Simulation summary

With PET-OMat-S (machine-learned potential), we obtain for Pd3Au2AgPb2 (space group #38) a cell volume (Z = 2) of 306.2 Å³.
With revPBE, we obtain for CdHgZnTe3 (space group #156) a conventional cell volume of 212.0 Å³ and a number of formula units Z of 1.
With r²SCAN+rVV10, we obtain for Cu2SiTe3 (space group #9) a unit cell volume (Z = 4) of 614.4 Å³.
Calculations on La2PdCuGe2 (space group #187) with DFT (r2SCAN) yield a unit cell volume of 136.1 Å³, a number of formula units Z of 1 and a volume per atom of 22.69 Å³.
Calculations on DyCuGe (space group #186) with HSE06+D3 yield a unit cell volume (Z = 2) of 106.4 Å³.
Calculations on NbMnC (space group #129) with DFT (r2SCAN) yield a cell volume (6 atoms) of 74.16 Å³ and a volume per atom of 12.36 Å³.
Calculations on Fe4CoB2P (space group #140) with DFT (r2SCAN) yield a conventional cell volume (Z = 4) of 302.7 Å³ and a volume per atom of 9.460 Å³.
Calculations on Ba2TeSe2 (space group #139) with DFT-PBEsol yield a cell volume V (10 atoms) of 333.5 Å³ and a volume per atom of 33.35 Å³.